{"compound": "monoclinic bismuth oxysulfide", "space_group": "C2/c", "method": "DFT (PBEsol)", "lowest zone-centre optic mode frequency (negative when imaginary) [cm^-1]": 54.02, "mean clamped-ion dielectric constant": 10.30, "static refractive index n(0) averaged over directions": 3.210}
{"compound": "monoclinic CaPtAs2O8", "space_group": "C2/m", "system": "(001) biaxial strain, ε = +2%", "method": "r2SCAN meta-GGA", "lowest zone-centre optic mode frequency (negative when imaginary) [cm^-1]": 75.56, "mean clamped-ion dielectric constant": 3.991, "static refractive index n(0) averaged over directions": 1.998}
{"compound": "tetragonal sodium fluoride", "space_group": "I4/mmm", "method": "vdW-DF2", "remark": "doubtful: the pseudopotential, basis or grid may have caused an error", "lowest zone-centre optic mode frequency (negative when imaginary) [cm^-1]": 127.1}
{"compound": "monoclinic PtNb2S4Se2", "space_group": "C2/m", "method": "r2SCAN+D3(BJ)", "lowest zone-centre optic mode frequency (negative when imaginary) [cm^-1]": 67.66}